DFT results

Cr₃Ge₂Mo₃ [Pmm2, no. 25] | r2SCAN meta-GGA | energy above the convex hull 75 meV atom⁻¹ | cohesive energy 4.41 eV per atom | DOS at the Fermi level 0.58 per eV per atom | γ_bare 10.96 mJ/(mol K²) | mass per unit volume 8.69 g/cm³
Al₃NiTi₂ [P6₃/mmc, no. 194] | r2SCAN meta-GGA | energy above the convex hull 0.0 meV atom⁻¹ | cohesive energy 4.68 eV per atom | DOS at the Fermi level 0.55 per eV per atom | γ_bare 7.80 mJ/(mol K²) | mass per unit volume 4.40 g/cm³
CaGa₄NiPd₂ [R3̄m, no. 166] | r2SCAN meta-GGA | energy above the convex hull 99 meV atom⁻¹ | cohesive energy 3.83 eV per atom | DOS at the Fermi level 0.33 per eV per atom | γ_bare 6.24 mJ/(mol K²) | mass per unit volume 7.21 g/cm³
CoNi₂Ti [P4/mmm, no. 123] | r2SCAN meta-GGA | energy above the convex hull 34 meV atom⁻¹ | cohesive energy 5.02 eV per atom | DOS at the Fermi level 0.43 per eV per atom | γ_bare 4.04 mJ/(mol K²) | mass per unit volume 8.18 g/cm³
EuF₆LiV [C2/c, no. 15] | r²SCAN+U | energy above the convex hull 36 meV atom⁻¹ | DOS at the Fermi level 0.69 per eV per atom | γ_bare 14.58 mJ/(mol K²) | mass per unit volume 4.50 g/cm³
IrCu4Zn5 [P4/mmm] | r2SCAN meta-GGA | energy above the convex hull 37 meV atom⁻¹ | cohesive energy 3.14 eV per atom | DOS at the Fermi level 0.25 per eV per atom | γ_bare 5.9 mJ/(mol K²) | mass per unit volume 10.13 g/cm³ | DFT+SOC formation energy -0.133 eV per atom
Y2ZrRh2 [Immm] | r2SCAN meta-GGA | energy above the convex hull 37 meV atom⁻¹ | cohesive energy 5.68 eV per atom | DOS at the Fermi level 0.87 per eV per atom | γ_bare 10.25 mJ/(mol K²) | mass per unit volume 7.12 g/cm³
GaLaSn₂ [P4/mmm, no. 123] | r2SCAN meta-GGA | energy above the convex hull 53 meV atom⁻¹ | cohesive energy 3.88 eV per atom | DOS at the Fermi level 0.36 per eV per atom | γ_bare 3.40 mJ/(mol K²) | mass per unit volume 7.18 g/cm³ | DFT+SOC formation energy -0.557 eV per atom
AlNi₅Y [Pnma, no. 62] | r2SCAN meta-GGA | energy above the convex hull 39 meV atom⁻¹ | cohesive energy 4.83 eV per atom | DOS at the Fermi level 0.66 per eV per atom | γ_bare 10.99 mJ/(mol K²) | mass per unit volume 7.39 g/cm³
La4SbTeSe2 [Imma] | r²SCAN+rVV10 | energy above the convex hull 16 meV atom⁻¹ | cohesive energy 5.44 eV per atom | DOS at the Fermi level 0.50 per eV per atom | γ_bare 9.44 mJ/(mol K²) | mass per unit volume 6.43 g/cm³ | DFT+SOC formation energy -1.982 eV per atom
CoIrRh₂ [Pmmm, no. 47] | r2SCAN meta-GGA | energy above the convex hull 58 meV atom⁻¹ | cohesive energy 5.65 eV per atom | DOS at the Fermi level 1.15 per eV per atom | γ_bare 10.88 mJ/(mol K²) | mass per unit volume 14.29 g/cm³ | DFT+SOC formation energy 0.021 eV per atom
CdLiN [R3m, no. 160] | r2SCAN meta-GGA | energy above the convex hull 45 meV atom⁻¹ | cohesive energy 2.70 eV per atom | DOS at the Fermi level 0.20 per eV per atom | γ_bare 1.41 mJ/(mol K²) | mass per unit volume 5.07 g/cm³
GeIr₅Ti₂ [Pbam, no. 55] | r2SCAN meta-GGA | energy above the convex hull 0.0 meV atom⁻¹ | cohesive energy 6.90 eV per atom | DOS at the Fermi level 0.36 per eV per atom | γ_bare 6.80 mJ/(mol K²) | mass per unit volume 16.38 g/cm³ | DFT+SOC formation energy -0.774 eV per atom
Co₃GaLa₃ [Cmcm, no. 63] | r2SCAN meta-GGA | energy above the convex hull 87 meV atom⁻¹ | cohesive energy 4.27 eV per atom | DOS at the Fermi level 0.61 per eV per atom | γ_bare 10.08 mJ/(mol K²) | mass per unit volume 7.19 g/cm³
MnS₄V [C2/m, no. 12] | r²SCAN+rVV10 | energy above the convex hull 29 meV atom⁻¹ | cohesive energy 4.35 eV per atom | DOS at the Fermi level 0.24 per eV per atom | γ_bare 3.42 mJ/(mol K²) | mass per unit volume 3.63 g/cm³
KEu(NH2)3 [P21/c] | r2SCAN meta-GGA | energy above the convex hull 0.0 meV atom⁻¹ | cohesive energy 3.41 eV per atom | DOS at the Fermi level 0.15 per eV per atom | γ_bare 3.8 mJ/(mol K²) | mass per unit volume 2.99 g/cm³
Ca₂La [C2/m, no. 12] | r2SCAN meta-GGA | energy above the convex hull 26 meV atom⁻¹ | cohesive energy 2.67 eV per atom | DOS at the Fermi level 0.83 per eV per atom | γ_bare 5.88 mJ/(mol K²) | mass per unit volume 2.93 g/cm³
LaMg3Pt2 [Immm] | r2SCAN meta-GGA | energy above the convex hull 88 meV atom⁻¹ | cohesive energy 4.18 eV per atom | DOS at the Fermi level 0.40 per eV per atom | γ_bare 5.70 mJ/(mol K²) | mass per unit volume 7.70 g/cm³ | DFT+SOC formation energy -0.752 eV per atom
MoNbTa₂ [P4/mmm, no. 123] | r2SCAN meta-GGA | energy above the convex hull 25 meV atom⁻¹ | cohesive energy 7.09 eV per atom | DOS at the Fermi level 1.09 per eV per atom | γ_bare 10.32 mJ/(mol K²) | mass per unit volume 13.2 g/cm³ | DFT+SOC formation energy -0.098 eV per atom
Pd4Zn8In [Pmm2] | r2SCAN meta-GGA | energy above the convex hull 88 meV atom⁻¹ | cohesive energy 2.70 eV per atom | DOS at the Fermi level 0.34 per eV per atom | γ_bare 10.4 mJ/(mol K²) | mass per unit volume 8.96 g/cm³
Nb₅Ta₇ [Immm, no. 71] | r2SCAN meta-GGA | energy above the convex hull 10 meV atom⁻¹ | cohesive energy 7.32 eV per atom | DOS at the Fermi level 1.30 per eV per atom | γ_bare 36.8 mJ/(mol K²) | mass per unit volume 13.27 g/cm³ | DFT+SOC formation energy -0.002 eV per atom
La6Ru3Te [P21/m] | r2SCAN meta-GGA | energy above the convex hull 31 meV atom⁻¹ | cohesive energy 5.06 eV per atom | DOS at the Fermi level 0.49 per eV per atom | γ_bare 11.6 mJ/(mol K²) | mass per unit volume 7.00 g/cm³ | DFT+SOC formation energy -0.579 eV per atom
Y4ScZn5 [P4/mmm] | r2SCAN meta-GGA | energy above the convex hull 6 meV atom⁻¹ | cohesive energy 3.17 eV per atom | DOS at the Fermi level 0.90 per eV per atom | γ_bare 21.1 mJ/(mol K²) | mass per unit volume 5.54 g/cm³
AlLaPd₄Zn₂ [R3̄m, no. 166] | r2SCAN meta-GGA | energy above the convex hull 56 meV atom⁻¹ | cohesive energy 4.08 eV per atom | DOS at the Fermi level 0.42 per eV per atom | γ_bare 7.84 mJ/(mol K²) | mass per unit volume 8.64 g/cm³
MoTaTi₂ [F4̄3m, no. 216] | r2SCAN meta-GGA | energy above the convex hull 56 meV atom⁻¹ | cohesive energy 5.78 eV per atom | DOS at the Fermi level 0.99 per eV per atom | γ_bare 9.32 mJ/(mol K²) | mass per unit volume 9.18 g/cm³ | DFT+SOC formation energy -0.045 eV per atom
IrScY [P6̄2m, no. 189] | r2SCAN meta-GGA | energy above the convex hull 37 meV atom⁻¹ | cohesive energy 5.90 eV per atom | DOS at the Fermi level 1.30 per eV per atom | γ_bare 9.18 mJ/(mol K²) | mass per unit volume 8.30 g/cm³ | DFT+SOC formation energy -0.810 eV per atom
AgPd₅Sc₄ [P4/mmm, no. 123] | r2SCAN meta-GGA | energy above the convex hull 28 meV atom⁻¹ | cohesive energy 4.75 eV per atom | DOS at the Fermi level 0.56 per eV per atom | γ_bare 13.3 mJ/(mol K²) | mass per unit volume 7.82 g/cm³
Sb₅SnY₆ [C2/m, no. 12] | r²SCAN+rVV10 | energy above the convex hull 47 meV atom⁻¹ | cohesive energy 4.90 eV per atom | DOS at the Fermi level 0.27 per eV per atom | γ_bare 7.6 mJ/(mol K²) | mass per unit volume 5.90 g/cm³ | DFT+SOC formation energy -1.278 eV per atom
ScPd9Cu2 [P4/mmm] | r2SCAN meta-GGA | energy above the convex hull 25 meV atom⁻¹ | cohesive energy 4.39 eV per atom | DOS at the Fermi level 0.85 per eV per atom | γ_bare 24.0 mJ/(mol K²) | mass per unit volume 10.65 g/cm³
NbSnBi [Fddd] | r2SCAN meta-GGA | energy above the convex hull 56 meV atom⁻¹ | cohesive energy 4.05 eV per atom | DOS at the Fermi level 0.39 per eV per atom | γ_bare 2.76 mJ/(mol K²) | mass per unit volume 9.93 g/cm³ | DFT+SOC formation energy -0.020 eV per atom
AgCoSe2 [C2/m] | r2SCAN meta-GGA | energy above the convex hull 15 meV atom⁻¹ | cohesive energy 3.41 eV per atom | DOS at the Fermi level 0.05 per eV per atom | γ_bare 0.44 mJ/(mol K²) | mass per unit volume 6.72 g/cm³
TaMn4Rh [F-43m] | r2SCAN meta-GGA | energy above the convex hull 208 meV atom⁻¹ | cohesive energy 4.44 eV per atom | DOS at the Fermi level 0.56 per eV per atom | γ_bare 7.92 mJ/(mol K²) | mass per unit volume 10.11 g/cm³ | DFT+SOC formation energy -0.058 eV per atom